Calculated properties

Q: What does r²SCAN+rVV10 give for a film of SiO2 (100) (P41212) on RbLuS2 (10-14) (R-3m)?
A: The shortest nearest-neighbor distance across the interface is 2.09 Å.